Simulation summary

- Be₂NpI₈ (C2/m): r2SCAN+rVV10 cohesive energy of the solid 3.01 eV atom⁻¹, D_calc 5.05 g cm⁻³, formation energy per atom including spin-orbit coupling -0.785 eV atom⁻¹
- Ra₃Os₂O₉ (R3̄m): DFT-r2SCAN abs(m_spin) on Os (SOC) 0.58 μ_B
- Lu₂PbCl₂ (R3̄m): HSE06+D3(BJ) average volume per atom 27 A^3/atom
- Ba3LaInW2O12 (R3m): DFT-r2SCAN in-plane (ab) hole effective mass 3.7 m₀, mh* along c 3.9 m₀
- ScMgAu₂Zn₂ (P3̄m1): DFT-r2SCAN Sc-site Vzz -1.54 ×10²¹ V/m², (Vxx − Vyy)/Vzz at the Sc site 0.00, magnitude of CQ(Sc) 8.19 MHz, maximum scandium nuclear quadrupole resonance (NQR) frequency 1.75 MHz, Mg-site Vzz -0.77 ×10²¹ V/m², (Vxx − Vyy)/Vzz at the Mg site 0.00
- DyAuTl₂ (I4/mmm): anisotropic Eliashberg theory in r2SCAN anisotropic Eliashberg Tc (r2SCAN) 1.7 K
- TiO₂ (101) (I4₁/amd)/trigonal Pr₂O₃ (0001) interface: r2SCAN+rVV10 with HSE06 band edges (remark: 4f levels left out) valence band offset (TiO₂ relative to Pr₂O₃) -0.62 eV, conduction band offset (TiO₂ relative to Pr₂O₃) -2.23 eV
- PtSi (P4/nmm): AM05 lowest zone-centre optic mode frequency (negative when imaginary) 101.2 cm⁻¹
- KCN₇ (P2₁/c): DFT-r2SCAN incompressibility 15 GPa
- La₃AgSiSe₇ (P6₃), for T = 600 K: DFT-r2SCAN 3rd-order/2nd-order force ratio in percent for thermal displacements with classical statistics 26, four-phonon share of heat-carrying phonon scattering in per cent 11, percentage contribution of tunneling to thermal conductivity 27
- V₆C₃N₂ (C2/m): GFN1-xTB (tight binding) average volume per atom 9 A^3/atom
- Rb₈Au₂O₃ (C2/m): r2SCAN+rVV10 nearest-neighbour Rb–O distance 2.67 Å, nearest-neighbour Rb–Au distance 3.39 Å
- RbLiSrI4 (P21/m): r2SCAN+rVV10 average volume per atom 40 A^3/atom
- CoB₂S₄O₁₆ (102̄) (P2₁/c), top layer a half-occupied layer of O, then a half-occupied layer of O and S: r2SCAN+U theoretical band gap energy at the crystal face 3.90 eV
- TiFeCoGa (110) (F4̄3m), top layer TiFeCoGa, then TiFeCoGa: DFT-r2SCAN work function 4.5 eV
- UPu₂F₈ (C2/m): r2SCAN+U maximum ρλ over the transport axes 321 ×10⁻¹⁶ Ω m², transport spin polarisation 100 %
- LiMn₂O₄ (C2/m): r2SCAN+U formation energy relative to the convex hull 3 meV atom⁻¹, D_calc 4.26 g cm⁻³; vs measured: LiMn2O4 (spinel, Fd-3m): density 4.1 g/cm³
- MgZn₂O₃ (I4̄m2), at 6 GPa: DFT-r2SCAN average volume per atom 11 A^3/atom
- LaPt₂In₃ (P6/mmm): DFT-r2SCAN electronic density of states at the Fermi level N(EF) 0.42 per eV per atom
- NaCuTiSe₃ (P2₁/m): DFT-HSE06 theoretical smallest valence-to-conduction band separation at the same k-point 0.73 eV, bandgap calculated with spin–orbit coupling (SOC) 0.62 eV, theoretical smallest direct gap including spin–orbit coupling (SOC) 0.70 eV
- Ac(OH)₂Br (P2₁/m): DFT-r2SCAN formation energy per atom -2.2 eV atom⁻¹
- anti-Ruddlesden-Popper Ca4Sb2O (I4/mmm): diffusion Monte Carlo on cohesion (with LDA's fixed nodes) cohesive energy E_coh from diffusion quantum Monte Carlo 4.01 eV atom⁻¹
- C₄H₁₂Cl₂CuN₂₀ (P4nc): r2SCAN+rVV10 net spin moment 0.0 μ_B/atom
- LaMgCu (Pmma): DFT-r2SCAN L* 83, a* 0.00, CIELAB yellow-blue coordinate b* 7, C* (CIELAB color) 7
- YIn₇ (Fm3̄m): DFT-r2SCAN average Bader volume of Y 18.0 Å3, average Bader volume of In 26.8 Å3
- Ra₂AsCl (R3̄m): r2SCAN+rVV10 formation energy relative to the convex hull 0.0 meV atom⁻¹, cohesive energy of the solid 3.83 eV atom⁻¹, D_calc 5.95 g cm⁻³, formation energy per atom including spin-orbit coupling -1.897 eV atom⁻¹
- Mg(VO)₂(PO₄)₂ (C2/m): r2SCAN+U separation of the two highest valence bands in the VBM spin channel 0.17 eV
- Pd12ZnBi3 (P4/mmm): DFT-r2SCAN L* 85, a* -1, CIELAB yellow-blue coordinate b* 1, C* (CIELAB color) 2
- Au (111)/Ag₂ZnSiS₄ (010) interface: r2SCAN+rVV10 (remark: this method failed a lab check: work of separation) work of separation (WoS) 0.877 J m-2
- telluronevskite (Bi₃TeSe₂): r2SCAN+D4 formation energy per atom -0.3 eV atom⁻¹
- Pd6Sn2Ge (P-62m): DFT-r2SCAN maximum ρλ over the transport axes 21.0 ×10⁻¹⁶ Ω m²
- Ca3Pd6Ga2 (Im-3m): DFT-r2SCAN dip position in the reflection spectrum 440 nm, dip reflectance 42 %